First-principles data

DFT (r2SCAN) gives hexagonal Ce1 Cu1 Sn1 (P6_3mc) a shear modulus of 43.4 GPa, a Young's modulus of 107 GPa, a Poisson ratio of 0.24, a density of 7.53 g/cm³, a hydrostatic bulk modulus of 63.2 GPa and a universal anisotropy index of 1.1. r2SCAN+rVV10 gives tetragonal C6H2Ag2N2O4 (P4_3) a shear modulus of 13.7 GPa, a Young's modulus of 36.6 GPa, a Poisson ratio of 0.34, a density of 3.80 g/cm³, a hydrostatic bulk modulus of 33.8 GPa and a universal anisotropy index of 1.9. DFT (r2SCAN) predicts that SrMn2As2 (I4/mmm) has a shear modulus of 22.1 GPa, a Young's modulus of 58.0 GPa, a Poisson ratio of 0.31, a density of 5.28 g/cm³, a hydrostatic bulk modulus of 50.8 GPa and a universal anisotropy index of 2.2. DFT (r2SCAN) predicts that hexagonal Al1 Ga1 Sr1 (P-6m2) has a shear modulus of 33.8 GPa, a Young's modulus of 81.4 GPa, a Poisson ratio of 0.20, a density of 3.81 g/cm³, a hydrostatic bulk modulus of 44.3 GPa and a universal anisotropy index of 0.25.